Calculated properties

r²SCAN+DMFT at 600 K with a fixed double counting run on hexagonal titanium manganese germanide (TiMnGe) (P-62m), double counting: fixed, bands: r2scan, kelvin: 600 (remark: with mostly assumed scattering) finished: electronic thermal conductivity κ_e in the paramagnetic state at 600 K from DMFT = 7.3 W m⁻¹ K⁻¹